Computed values

monoclinic Au$_2$Cs$_6$I$_2$Cl (space group No. 12) / r2SCAN+rVV10 / theoretical band gap 0.00 eV